Calculated properties

formula  symmetry  method  remark  net moment [μB per formula unit]
magnesium zinc oxide Mg4ZnO5  No. 65  r²SCAN  -  0.00
radium neodymium iron oxide RaNdFe2O5  No. 123  r²SCAN  4f moments left out  0.00
thorium beryllium silicide Th2BeSi  No. 47  r²SCAN  -  0.00
monoclinic CeTaO4  P21/c  r²SCAN+U  -  1.00
RuNiLaBaO6  No. 82  r²SCAN+rVV10  other calculations of this phase find no net moment  5.0
Ca2AgTaO6  P21/m  r²SCAN  -  0.00
Ba2AgBS4  Amm2  r²SCAN+rVV10  -  0.00
Fe2Co  P-3m1  HSE12  -  8.01
Mg3NF3  Pm-3m  r²SCAN  -  0.00
yttrium plutonium nitride Y2PuN3  No. 12  r²SCAN  -  0.00
titanium tantalum oxide TiTaO4  No. 31  r²SCAN  the magnetic order is undecided  1.00
ErIrSn  P-62m  r²SCAN  4f moments left out  0.00
thallium gallium aluminum arsenide TlGaAl2As4  No. 31  r²SCAN+rVV10  -  0.00
Ag2CuF6  P21/c  r²SCAN  -  0.00
Mn-Ru-Ni-Ga compound MnRuNiGa  No. 119  PBEsol  another spin order may be lower  3.98
Zn2TeS  No. 122  HSE06  -  0.00
Sr-Mg-Sn compound Sr3MgSn2  No. 11  r²SCAN  -  0.00
Na3SbNi2O6  C2/m  PBE+U  other calculations of this phase find no net moment  4.00
iron germanide Fe2Ge3  No. 116  r²SCAN+D3  -  0.00
Mn2BrCl3  No. 12  r²SCAN+U+rVV10  -  0.00
orthorhombic-II ZrO2  -  HSE06  -  0.00
zincblende CdTe  -  r²SCAN+rVV10  -  0.00
calcium nickel fluoride Ca2NiF7  No. 12  r²SCAN+U  -  0.00
manganese cobalt nitride Mn2Co2N  No. 65  LDA  another spin order may be lower  6.49